Computed values

Crystal & Space group & System & Functional & Remark & Result \\
\hline
Sn$_2$Te$_3$ & Pnma & temperature: 300 & Boltzmann equation in the hybrid HSE06+D3 & without scattering by electrons & mean lattice thermal conductivity in HSE06 at 300 K 0.833 W/(m K); lattice thermal conductivity in its worst direction at 300 K by the Boltzmann equation in HSE06 0.36 W/(m K); ratio of the best direction's lattice thermal conductivity to the worst's at 300 K by the Boltzmann equation in HSE06 4.59 \\
ScGaTeO6 & P42nm & temperature: 300 & Boltzmann equation in the hybrid HSE06 & - & mean lattice thermal conductivity in HSE06 at 300 K 14.2 W/(m K); lattice thermal conductivity in its worst direction at 300 K by the Boltzmann equation in HSE06 13.88 W/(m K); ratio of the best direction's lattice thermal conductivity to the worst's at 300 K by the Boltzmann equation in HSE06 1.07; mean width of the phonons, as a share of their frequency, at 300 K by the Boltzmann equation in HSE06 1.30 %; share of the lattice thermal conductivity that is tunnelling between modes at 300 K by the Boltzmann equation in HSE06 3.03 % \\